DFT results

Zr2Pd3Cu2 in #12 | r2SCAN meta-GGA | average interband contribution to Im(ε) in the 800–2500 nm range 31
Li8TaNb7O24 in #146 | r2SCAN shifted to the HSE06 gap | n_∞ 2.16 | electronic part of the relative permittivity (ε_el) 4.65 | refractive index at a wavelength of 589 nm 2.22 | optical birefringence (λ → ∞) 0.086 | birefringence (λ = 589 nm) 0.094 | reciprocal dispersive power 26